DFT results

Within r2SCAN+rVV10, Ba₆S₅ [C2/m] is found to have a plasma frequency of 1.94 eV, a rms Fermi velocity of 3.73 ×10⁵ m/s, a resistivity times mean free path of 50.8 ×10⁻¹⁶ Ω m², a lowest plasma frequency of 1.76 eV, a highest plasma frequency of 2.17 eV and a resistivity times mean free path along best axis of 40.5 ×10⁻¹⁶ Ω m².
BaCoP [P4/nmm] was studied in r2SCAN+SOC, where its orbital moments (spins along a, Co) equals 0.008 μB.
NiNb₂O₆ [Pbcn] was studied in r2SCAN+U, where its net moment equals 0.22 μB/atom.
Within r2SCAN, Ti₂S [Pnma] is found to have an interband ε2 (3 eV) of 16 and an interband ε2 (5 eV) of 7.8.